DFT results

r2SCAN meta-GGA predicts that As1 C2 Nb4 P1 (P-6m2, no. 187) has a nearest-neighbour bond length d(Nb–C) of 2.22 angstrom, a nearest-neighbour bond length d(Nb–P) of 2.58 angstrom and a nearest-neighbour bond length d(Nb–As) of 2.68 angstrom.
r²SCAN+rVV10 predicts that C6H4N2O10Zn (C2/c) has a nearest-neighbour bond length d(O–H) of 0.97 angstrom, a nearest-neighbour bond length d(O–N) of 1.23 angstrom, a nearest-neighbour bond length d(C–O) of 1.24 angstrom, a dNN(C–C) of 1.41 angstrom and a nearest-neighbour bond length d(Zn–O) of 2.04 angstrom.
r²SCAN+rVV10 predicts that Al1 As1 Ge1 Sr2 (P2_1/m, no. 11) has a nearest-neighbour bond length d(Al–As) of 2.36 angstrom, a nearest-neighbour bond length d(Al–Ge) of 2.53 angstrom and a nearest-neighbour bond length d(Sr–As) of 3.00 angstrom.
r2SCAN meta-GGA predicts that In2 Sn1 Zr9 (P4/mmm, no. 123) has a nearest-neighbour bond length d(Zr–Sn) of 3.15 angstrom, a dNN(Zr–Zr) of 3.15 angstrom and a nearest-neighbour bond length d(Zr–In) of 3.16 angstrom.
r2SCAN meta-GGA gives O2 Ti1 (C2/m, no. 12) a nearest-neighbour bond length d(Ti–O) of 1.95 angstrom.
r2SCAN meta-GGA gives Ag2Cd3(P2O7)2 (P-1) a nearest-neighbour bond length d(P–O) of 1.51 angstrom, a nearest-neighbour bond length d(Cd–O) of 2.27 angstrom and a nearest-neighbour bond length d(Ag–O) of 2.34 angstrom.
r2SCAN meta-GGA predicts that Ti8Mo2Os (C2/m) has a nearest-neighbour bond length d(Ti–Mo) of 2.48 angstrom and a nearest-neighbour bond length d(Ti–Os) of 2.56 angstrom.
r²SCAN+rVV10 gives Cl13 Fr2 (P-1, no. 2) a dNN(Cl–Cl) of 2.08 angstrom and a nearest-neighbour bond length d(Fr–Cl) of 3.50 angstrom.
r2SCAN meta-GGA predicts that Fe1 Pt4 Si3 Y2 (P-4m2, no. 115) has a nearest-neighbour bond length d(Pt–Si) of 2.34 angstrom, a nearest-neighbour bond length d(Fe–Pt) of 2.46 angstrom and a nearest-neighbour bond length d(Y–Pt) of 3.14 angstrom.
r2SCAN meta-GGA predicts that Pd2 Zn1 Zr2 (P4/mbm, no. 127) has a nearest-neighbour bond length d(Zr–Pd) of 2.66 angstrom and a nearest-neighbour bond length d(Pd–Zn) of 2.89 angstrom.
r2SCAN meta-GGA gives B2 Ga1 Ir5 Sc2 (P4/mbm, no. 127) a nearest-neighbour bond length d(Ir–B) of 2.19 angstrom, a nearest-neighbour bond length d(Ir–Ga) of 2.62 angstrom and a nearest-neighbour bond length d(Sc–B) of 2.64 angstrom.
r2SCAN meta-GGA predicts that Cu1 Pd2 S4 (Fd-3m, no. 227) has a nearest-neighbour bond length d(Cu–S) of 2.28 angstrom and a nearest-neighbour bond length d(Pd–S) of 2.42 angstrom.
r2SCAN meta-GGA gives O7 Rb1 Sc1 Se2 (R-3m, no. 166) a nearest-neighbour bond length d(Se–O) of 1.61 angstrom, a nearest-neighbour bond length d(Sc–O) of 2.05 angstrom and a nearest-neighbour bond length d(Rb–O) of 3.11 angstrom.
r2SCAN meta-GGA gives C3 Hf2 S3 Sc4 (C2/c, no. 15) a nearest-neighbour bond length d(Hf–C) of 2.26 angstrom, a nearest-neighbour bond length d(Sc–C) of 2.34 angstrom and a nearest-neighbour bond length d(Sc–S) of 2.63 angstrom.
r2SCAN meta-GGA predicts that NiPd4Zn5 (P4/mmm) has a nearest-neighbour bond length d(Ni–Zn) of 2.51 angstrom and a nearest-neighbour bond length d(Pd–Zn) of 2.62 angstrom.
r2SCAN meta-GGA predicts that Au11 In1 Y1 (C2/m, no. 12) has a dNN(Au–Au) of 2.74 angstrom, a nearest-neighbour bond length d(Au–In) of 2.78 angstrom and a nearest-neighbour bond length d(Y–Au) of 3.23 angstrom.